Computed values

HSE03 predicts that the (110) surface of Ti2VSn intermetallic (P4/mmm) (7.0 Å thick) has a workfunction of 4.57 eV. r²SCAN gives the (111) surface of ScCu4In intermetallic (F-43m) (terminated by Sc over Cu) a workfunction of 3.46 eV. HSEsol predicts that the (010) surface of Ti2Se3 (P21/m) (8.8 Å film) (remark: doubtful: this k-mesh is coarse for a metal) has a workfunction of 4.75 eV. r²SCAN gives the (100) surface of Ti3Rh5 intermetallic (Pbam) (terminated by Rh over Ti) a workfunction of 4.08 eV. r²SCAN gives the (101) surface of CaRhIr intermetallic (P4122) a workfunction of 2.62 eV. HSE06 gives the (10-10) surface of MgNi2In intermetallic (P63/mmc) (11.1 Å thick) a workfunction of 4.34 eV. r²SCAN gives the (100) FeB-type hafnium monosilicide surface (terminated by Hf over Si) a workfunction of 2.72 eV. r2SCAN+rVV10 predicts that the (001) In2TeS2 surface (I41md) (terminated by half a layer of In over Te) has a workfunction of 5.33 eV. HSE06 gives the (11-20) surface of gold chromium telluride (AuCrTe2) (R-3m) (9.9 Å thick) (remark: doubtful: this k-mesh is coarse for a metal) a workfunction of 5.49 eV. r²SCAN predicts that the (110) surface of Zr2Ni2GaSb (I-42d) (8.4 Å film) has a workfunction of 3.89 eV. r²SCAN predicts that the (210) Ti4ON3 surface (Pm-3m) (terminated by Ti2N2 over Ti2ON) has a workfunction of 2.92 eV. r²SCAN gives the (111) surface of RuAl6 intermetallic (Cmcm) (terminated by Al over Al and 2 Al) a workfunction of 4.32 eV. r2SCAN+rVV10 gives the (01-11) surface of Mg2Ni2Sn intermetallic (P-3m1) (spin-restricted) a workfunction of 3.78 eV. r²SCAN gives the (101) surface of LaIrPtAl2 intermetallic (P4/nmm) (terminated by La over IrAl) a workfunction of 3.19 eV. r2SCAN+rVV10 predicts that the (001) surface of BaPd2Bi2 (P21/m) (ending in half a plane of Ba over Bi) has a workfunction of 2.07 eV. PBEsol gives the (111) surface of iron cobalt germanide (Fe4CoGe) (P4/mmm) a workfunction of 4.64 eV. r²SCAN gives the (20-1) surface of manganese vanadium telluride (MnVTe3) (P21/m) a workfunction of 5.09 eV. r²SCAN gives the (110) Ca2Sn2AsP surface (P4mm) (5.9 Å thick) a workfunction of 4.01 eV. r²SCAN gives the (001) surface of Ca3Al2Si2 (Immm) (ending in Ca over Si) a workfunction of 2.12 eV. rVV10 gives a sheet of TaSeTe (P3m1) (2 layers) (remark: doubtful) a workfunction of 4.85 eV. r²SCAN predicts that the (01-12) 51R-silicon carbide surface (terminated by half a layer of Si2C2 over Si2C2 and Si3C3) has a workfunction of 4.92 eV. As measured, SiC (phase not stated) has a work function of 3.5 eV (thermionic emission). r²SCAN predicts that the (11-20) surface of cobalt germanide (Co4Ge) (R-3m) has a workfunction of 4.72 eV. r²SCAN gives the (100) surface of Ir4Ge3Si (Pm) (ending in Ge over 2 Ir and Si) a workfunction of 4.78 eV. r²SCAN gives the (10-10) surface of terbium cobalt boride (TbCo4B) (P6/mmm) (terminated by CoB over 4 Co) a workfunction of 5.09 eV. r²SCAN predicts that the (103) surface of BaAl2Si2 (I4/mmm) (ending in Al over Si) has a workfunction of 3.75 eV. r²SCAN gives the (010) surface of Y-124 (Y-124) (terminated by Cu over 2 O) a workfunction of 5.72 eV. r²SCAN gives the (0001) surface of PtAuIn2 intermetallic (P-3m1) (terminated by Au over In) a workfunction of 4.66 eV. r²SCAN gives the (510) surface of Nb4Ru intermetallic (C2/m) a workfunction of 4.37 eV. LDA gives the (100) Sr2Ca2SbBiO surface (I4mm) (11.9 Å thick) a workfunction of 3.32 eV. r²SCAN predicts that the (031) surface of ZrWMn intermetallic (Imma) has a workfunction of 3.87 eV. r²SCAN gives the (110) Mn4Si2B surface (I4/mmm) a workfunction of 3.87 eV. r²SCAN gives the (100) surface of Mg3W2Al18 intermetallic (Fd-3m) (terminated by Mg (out of MgAl4) over 4 Al) a workfunction of 4.20 eV.